Computed values

When the (1 1 1) surface plane of L12 Zn3Ti (space group Pm-3m) (outermost layer Zn3Ti, subsurface Zn3Ti) is calculated with r2SCAN, the outward shift δz of outer Ti atoms with respect to mid-slab is -0.19 Å and the outward shift δz of outer Zn atoms with respect to mid-slab is 0.10 Å. We ran HSE06 on monoclinic C12H18ClNO2 (space group P21) and found that its computed Eg is 5.18 eV. We ran HSE06 on rhombohedral ErCsS2 (space group R-3m) and found that its largest local magnetic moment (spin contribution) is 2.998 Bohr magnetons. When monoclinic LiYBaSe3 (space group P21/m) is calculated with HSE06, the computed lowest direct band-gap energy E_dir is 2.304 eV. We ran r2SCAN on tetragonal Au2Pd5Ta (space group I4/mmm) and found that its computed Eg^SOC is 0.00 eV. We ran r2SCAN on HfNbNi6 (space group P-6m2) and found that its Bader partial charge averaged over Hf sites is 1.64 e, its Bader partial charge averaged over Nb sites is 1.30 e and its Bader partial charge averaged over Ni sites is -0.49 e. We ran r2SCAN on YAsO3 (space group R3m) and found that its ΔHf is -2.58 eV atom⁻¹. When chalcopyrite AgGaS2 (space group I-42d) is calculated with PBEsol, the compression modulus is 72 GPa. In experiments on it, the bulk modulus is 60 GPa (isothermal, static compression). We ran PBEsol+DMFT on tetragonal AlTlFe (space group I4mm) (on the lattice of FeGeAl) and found that its computed Eg is 0.00 eV. We ran r2SCAN+rVV10 with HSE06 band edges on R3m InSe(0001) on P-3m1 CaZn2As2(0001) and found that its Ev(InSe) - Ev(CaZn2As2) is -1.37 eV and its Ec(InSe) - Ec(CaZn2As2) is -1.46 eV. We ran r2SCAN+rVV10 on Sr3Zn2As4 (space group C2/m) and found that its absorption cross section per unit volume of a small sphere in water from 400 to 700 nm is 4.9 μm²/μm³ and its absorption cross section per unit volume of a small sphere in water from 700 to 1350 nm is 1.1 μm²/μm³. When As substituting for Se (site 1 of 5) in a sheet of Ga8Te3Se5 (20% As) is calculated with LDA+SOC, the computed largest eigenvalue gap in the neighborhood of the Fermi level is 0.787 eV and the computed E_gap (HOMO-LUMO) is 0.000 eV. We ran r2SCAN+U+rVV10 on monoclinic SnTiO2 (space group P21/m) and found that its mass density is 5.42 g/cc, its decomposition energy ΔEd (compound minus competing phases) is 86 meV/atom and its Fermi-level density of states is 0.18 per eV per atom. We ran r2SCAN+rVV10 with HSE06 band edges on Fm-3m Ag(111) on Cmcm Ca3VN3(010) (remark: this method failed a lab check: a barrier's change between two metals on one substrate) and found that its Ec − EF at the interface is 1.32 eV and its EF − Ev at the interface is 0.59 eV. When monoclinic Sc3O2S2 (space group C2/m) is calculated with r2SCAN, the worst-axis ρ0λ is 56.3 ×10⁻¹⁶ Ω m². When TiZrInGa (space group P4mm) is calculated with SevenNet-l3i5 (machine-learned potential) (remark: doubtful: it relaxed to a cell whose proportions differ from the given one's by over 8%), the lowest ω_opt(Γ) (< 0 if imaginary) is 100.0 cm-1. When wadsleyite (Mg2SiO4) (space group Imma) is calculated with r2SCAN, the hole effective mass along [100] is 0.85 m_e. We ran r2SCAN on tetragonal ScCs2F5 (space group P4/mmm) and found that its effective hole mass parallel to the ab plane is 27 m_e and its mh* along c is 9.7 m_e. We ran rMS-RPBEl on NbRu3Co2 (space group P-6m2) and found that its total magnetic moment per atom is 0.45 μB/atom. We ran DD-r2SCANH on Sc_Zn in chalcopyrite ZnSiP2 (space group I-42d) (1 in 8) (remark: doubtful: the moment doesn't fit the electron count, so bands are partly filled on this k-mesh) and found that its computed largest eigenvalue gap in the neighborhood of the Fermi level is 1.494 eV, its computed E_gap (HOMO-LUMO) is 0.000 eV, its total magnetization of the cell is 0.749 Bohr magnetons and its largest local magnetic moment (spin contribution) is 0.289 Bohr magnetons. Experimentally, undoped ZnSiP2 (chalcopyrite, I-42d) has a band gap of 2.07 eV (298 K, pseudodirect, possibly indirect). We ran r2SCAN on orthorhombic Mo2Sc5C7 (space group Immm) and found that its total magnetic moment per atom is 0.00 μB/atom. We ran r2SCAN+rVV10 with HSE06 band edges on the Zn2V2O7(021) [C2/m]/Cu3VS4(110) [P-43m] interface and found that its Ev(Zn2V2O7) - Ev(Cu3VS4) is -2.60 eV and its Ec(Zn2V2O7) - Ec(Cu3VS4) is -1.15 eV. When tetragonal Ga2InSc2 (space group P4/mbm) is calculated with r2SCAN, the compression modulus is 84 GPa. When V_O in hexagonal ZnO (space group P63mc) (site 2b at 1/3 2/3 0.29) is calculated with DD-RSH-CAM (remark: further charges may be stable), the trap level Et − Ev (0/2+) is 2.63 eV and the trap depth Ec − Et (0/2+) is 1.15 eV.